Computed values

Y$_{4}$NiTeSe$_{2}$ (space group P2/m) was studied in r2SCAN+rVV10, where its interband ε2 (3 eV) equals 7.6 and its interband ε2 (5 eV) equals 8.7.

Within r²SCAN, Hf$_{4}$Zn$_{3}$Ga (space group Pmm2) is found to have an interband ε2 (0.5 eV) of 50, an interband ε2 (0.75 eV) of 29, an interband ε2 (1 eV) of 22, an interband ε2 (1.25 eV) of 18, an interband ε2 (1.5 eV) of 13 and an interband ε2 (2 eV) of 12.